We ran r²SCAN on orthorhombic Sr$_{12}$MgZn$_5$ (Immm) and found that its resistivity–mean free path product along the worst axis is 47.7 ×10⁻¹⁶ Ω m² and its current spin polarization is 9 %.
When orthorhombic InGa$_4$Sb$_5$ (Imm2) is calculated with HSE06, the calculated E$_g$ is 0.55 eV.